formula & symmetry & case & functional & frequency at 50% cumulative lattice thermal conductivity for 100 nm grains [cm-1] & frequency at 90% cumulative lattice thermal conductivity for 100 nm grains [cm-1] \\
\hline
ZnCoF$_4$ & P2$_1$/c & at 300 K & r2SCAN+U & 94 & 224 \\
perovskite LaWN$_3$ & - & at 300 K & r2SCAN & 107 & 373 \\
calcite-type AlBO$_3$ & R$\bar{3}$c & at 600 K & r2SCAN & 244 & 416 \\
AgMg$_2$InS$_4$ & Cm & at 300 K & r2SCAN & 89 & 216 \\
Ba4SrS5 & Immm & at 300 K & r2SCAN+rVV10 & 60 & 115 \\
NaLa2RuO6 & P21/c & at 600 K & r2SCAN & 54 & 188 \\
BeZnSi$_2$P$_4$ & I$\bar{4}$ & at 600 K & r2SCAN & 96 & 229 \\
popovite (Cu$_5$O$_2$(AsO$_4$)$_2$) & - & at 300 K & r2SCAN & 69 & 233 \\
CsSi(P$_2$O$_7$)F & P2$_1$ & at 300 K & r2SCAN & 121 & 437 \\
Rb$_2$PtS$_2$ & Immm & at 300 K & r2SCAN+rVV10 & 58 & 148 \\
molysite (FeCl3) & R-3 & at 600 K & r2SCAN+U+rVV10 & 53 & 139 \\
Ga$_2$CrSbO$_8$ & Cmmm & at 300 K & r2SCAN+U & 135 & 272 \\
CuCo4GaSe8 & F-43m & at 300 K & r2SCAN & 66 & 141 \\
CaCuMg$_{14}$O$_{16}$ & Pmmm & at 600 K & r2SCAN & 128 & 368 \\
BaGeTeO$_6$ & P312 & at 600 K & r2SCAN & 85 & 307 \\
LiSrSbS$_3$ & P2$_1$/c & at 300 K & r2SCAN & 43 & 100 \\